Calculated properties

compound; symmetry; theory; average net Bader charge per Rb atom [e]; average net Bader charge per Sm atom [e]; average net Bader charge per Y atom [e]; average net Bader charge per S atom [e]
monoclinic Rb₃S₆SmY₂; C2/m; r2SCAN+rVV10; 0.80; 1.96; 2.04; -1.41